First-principles data

## CsAgFe2I8 in P-3, No. 147
hybrid DFT (HSE06) results
calculated direct band gap: 1.95 eV
calculated band gap in the presence of spin-orbit coupling: 1.81 eV

## cubic Rb2TiF6
hybrid DFT (HSE06) results
calculated direct band gap: 7.33 eV
calculated band gap in the presence of spin-orbit coupling: 7.31 eV

## Ba5(BO3)3Cl in C2221
hybrid DFT (HSE06) results
calculated direct band gap: 5.46 eV
calculated band gap in the presence of spin-orbit coupling: 5.35 eV

## KIn2PaCl8 in P2/m, No. 10
hybrid DFT (HSE06) results
calculated direct band gap: 1.80 eV
calculated band gap in the presence of spin-orbit coupling: 1.62 eV
calculated smallest direct gap including spin–orbit coupling (SOC): 1.63 eV